Calculated properties

When monolayer HfSeS stacked on monolayer ZrSeS is calculated with r²SCAN+rVV10 with HSE06 band edges (remark: this method failed a lab check: barrier for holes), the valence band offset (ZrSeS relative to HfSeS) is -0.103 eV.
We ran r²SCAN+rVV10 with HSE06 band edges on monolayer MoSeTe stacked on monolayer W0.5Mo0.5S2 (remark: this method failed a lab check: barrier for holes) and found that its valence band offset (W0.5Mo0.5S2 relative to MoSeTe) is -1.014 eV.
When monolayer ZrS2 stacked on monolayer PtSSe is calculated with r²SCAN+rVV10 with HSE06 band edges (remark: this method failed a lab check: barrier for holes), the valence band offset (PtSSe relative to ZrS2) is 0.896 eV.
When monolayer ZrSeS stacked on monolayer MoSe2 is calculated with r²SCAN+rVV10 with HSE06 band edges (remark: this method failed a lab check: barrier for holes), the valence band offset (MoSe2 relative to ZrSeS) is 0.597 eV.